First-principles data

According to r²SCAN, Sc2BiP (P63/mmc) has an average volume per atom of 22.6 Å^3/atom.